First-principles data

At the r2SCAN meta-GGA level, Ti6AlC4 [Cmcm] shows a ΔH_f of -0.8 eV atom⁻¹.
At the r2SCAN meta-GGA level, InO(OH) [Pmn21] shows a ΔH_f of -1.6 eV atom⁻¹.
According to GGA-PBEsol, Ag2ZrTeO6 [R3] has a ΔH_f of -1.4 eV atom⁻¹.
At the r2SCAN meta-GGA level, Sr3Zn2Sn7 [Cmmm] shows a ΔH_f of -0.4 eV atom⁻¹.
According to r2SCAN+D3(BJ), AlClBr2 [P1] has a ΔH_f of -1.6 eV atom⁻¹.
According to r2SCAN meta-GGA, BaSr3Zn8 [P3m1] has a ΔH_f of -0.2 eV atom⁻¹.
At the r2SCAN meta-GGA level, MnRhGe [Pnma] shows a ΔH_f of -0.5 eV atom⁻¹.
According to r2SCAN meta-GGA, FeCoPd6 [P4/mmm] has a ΔH_f of -0.1 eV atom⁻¹.
At the r2SCAN meta-GGA level, Sr2NiRh [Amm2] shows a ΔH_f of -0.1 eV atom⁻¹.
At the r2SCAN+U level, CaPuO4 [R-3m] shows a ΔH_f of -3.0 eV atom⁻¹.
At the r2SCAN+rVV10 level, C6H9ClCuN2O4 [P-1] shows a ΔH_f of -0.5 eV atom⁻¹.
According to GGA-PBEsol, La3Ni2Au [P4/mmm] has a ΔH_f of -0.4 eV atom⁻¹.